First-principles data

When PtCuSn2 [P-3m1] is calculated with PET-OMat-S (machine-learned potential), the volume of the unit cell (4 atoms) is 80.53 Å³.
We ran r²SCAN on In3Al2N2As3 [R3m] and found that its volume of the unit cell (hexagonal axes, 30 atoms) is 618.8 Å³.
When NaAuS2 [C2/m] is calculated with GGA-PBEsol, the volume of the unit cell (8 atoms) is 180.6 Å³.
We ran PET-OMat-S (machine-learned potential) on Zr6PdSe2 [P-62m] and found that its volume of the unit cell (9 atoms) is 182.5 Å³.
We ran MACE-MPA-0 (machine-learned potential) on AlPtNi12Cu2 [I4/mmm] and found that its volume of the unit cell (32 atoms) is 367.3 Å³.
We ran GGA-PBEsol on TaNbC2 [P4/mmm] and found that its volume of the unit cell is 43.93 Å³, its number of formula units Z is 1 and its volume per atom is 10.98 Å³.
When Mo2CrWMn2Al2 [P-4m2] is calculated with SevenNet-0 (machine-learned potential), the volume of the unit cell (8 atoms) is 111.6 Å³.
When Y3Zn2Si4 [C2/m] is calculated with r²SCAN, the volume of the unit cell is 344.7 Å³, the number of atoms in the cell is 18 and the volume per atom is 19.15 Å³.
We ran r2SCAN-L on Mo [Fm-3m] and found that its volume of the unit cell (4 atoms) is 64.23 Å³.
We ran GGA-PBEsol on Al2B4As3Sb3 [P3m1] and found that its volume of the unit cell is 224.9 Å³, its number of formula units Z is 1 and its volume per atom is 18.74 Å³.
When LaIrSi3 [I4mm] is calculated with AM05, the volume of the unit cell (Z = 2) is 176.6 Å³.
We ran PET-OMATPES (a learned potential that was trained on r2SCAN), at its own relaxed structure and not DFT's on rutile-type RuO2 and found that its volume of the unit cell (Z = 2) is 62.46 Å³ and its volume per atom is 10.41 Å³.